| compound | symmetry | theory | result |
|---|---|---|---|
| delafossite silver gallate | R3̄m | SCAN0 | conventional cell volume (hexagonal axes, 12 atoms) 141.2 Å³ |
| trigonal LaPt₂AgSi₂ | P3̄m1 | r2SCAN | conventional cell volume 112.2 Å³; number of atoms in the cell 6 |
| rhombohedral magnesium fluorotitanate | R3̄ | PBEsol | conventional cell volume (hexagonal axes, Z = 3) 342.3 Å³ |
| BaEr2NiO5 | Immm | r2SCAN | conventional cell volume 242.6 Å³; number of atoms in the cell 18 |
| triclinic KTi₁₂Se₁₆ | P1̄ | r2SCAN | conventional cell volume (Z = 1) 618.0 Å³ |
| rhombohedral ScNbCS | R3m | PET-OMat-S (machine-learned potential) | conventional cell volume (hexagonal axes) 173.0 Å³; number of atoms in the cell 12 |
| orthorhombic Ga₄P₃N | Amm2 | LDA | conventional cell volume (Z = 2) 277.1 Å³; volume per atom 17.32 Å³ |
| beta-zinc molybdenum oxide | - | r2SCAN | conventional cell volume 130.8 Å³; number of formula units Z 2 |
| monoclinic PdSiSe₃ | C2/m | rev-vdW-DF2 | conventional cell volume (Z = 4) 477.6 Å³ |
| monoclinic CuAuTe₄ | P2/c | r2SCAN+rVV10 | conventional cell volume 320.3 Å³; number of formula units Z 2 |
| tetragonal Y₃Ni₂RhSb₃ | I4̄m2 | r2SCAN | conventional cell volume 393.5 Å³; number of formula units Z 2 |
| tetragonal BaZnBiF | P4/nmm | PBEsol | conventional cell volume (8 atoms) 193.5 Å³ |
| orthorhombic K₂PtS₂ | Immm | PBE | conventional cell volume 250.1 Å³; number of atoms in the cell 10 |
| orthorhombic ordered Mg₀.₁₂₅Zn₀.₈₇₅Se₀.₁₂₅Te₀.₈₇₅ | Pmm2 | HSE06 | conventional cell volume (16 atoms) 460.0 Å³ |
| trigonal YZnGaGe | P3̄m1 | r2SCAN | conventional cell volume 163.2 Å³; number of formula units Z 2 |
| monoclinic HgBeZn₂S₂Se₂ | P2 | PBEsol | conventional cell volume 165.4 Å³; number of atoms in the cell 8 |
| Ti4AuAsN2 | P-6m2 | PBEsol | conventional cell volume 102.2 Å³; number of formula units Z 1 |
| Au2HfO5 | P21/c | r2SCAN | conventional cell volume 816.6 Å³; number of atoms in the cell 64; volume per atom 12.76 Å³ |
| Sc4HfNi5 | P4/mmm | r2SCAN | conventional cell volume (10 atoms) 156.9 Å³ |
| trigonal cesium cadmium orthophosphate | P31c | r2SCAN+rVV10 | conventional cell volume (Z = 2) 249.5 Å³ |
| orthorhombic Fr₂Ag₂ZrSe₄ | C222 | r2SCAN+rVV10 | conventional cell volume 576.2 Å³; number of formula units Z 2 |
| Sn4TeS3 | Pmn21 | r2SCAN+rVV10 | conventional cell volume 449.3 Å³; number of formula units Z 2; volume per atom 28.08 Å³ |
| orthorhombic Cd₂ZrO₄ | Pbam | r2SCAN | conventional cell volume (Z = 2) 182.7 Å³ |
| rhombohedral Ni₈Zn₃In₃Sn₁₀ | R3m | r2SCAN | conventional cell volume (hexagonal axes) 1344 Å³; number of formula units Z 3; volume per atom 18.66 Å³ |
| wolframite indium orthotantalate | - | PBEsol | conventional cell volume (Z = 2) 144.8 Å³ |
| rhombohedral Ti₅Si | R32 | r2SCAN | conventional cell volume (hexagonal axes) 291.1 Å³; number of formula units Z 3 |
| rhombohedral Mo₂Ru₅ | R3̄m | HSE06 | conventional cell volume (hexagonal axes) 291.9 Å³; number of atoms in the cell 21 |
| orthorhombic InGa₅NPAs₄ | Pmm2 | PBEsol | conventional cell volume 249.4 Å³; number of formula units Z 1 |
| MgCu4S3Te2 | R3m | LDA | conventional cell volume (hexagonal axes) 608.1 Å³; number of atoms in the cell 30 |
| orthorhombic W₂MoO₉ | Cmmm | PBE | conventional cell volume 366.4 Å³; number of atoms in the cell 24 |
| Ni5ZnSe | P4/mmm | SevenNet-l3i5 (machine-learned potential) | conventional cell volume 87.91 Å³; number of atoms in the cell 7; volume per atom 12.56 Å³ |
| In2GaAs3 | P63mc | PBE | conventional cell volume 332.4 Å³; number of atoms in the cell 12 |